YHf2Ga2 (P4/mbm) by DFT-r2SCAN => Y-4d N(E_F) per eV per Y atom 1.00, Hf-5d N(E_F) per eV per Hf atom 1.03, Ga-4s N(E_F) per eV per Ga atom 0.014, Ga-4p N(E_F) per eV per Ga atom 0.21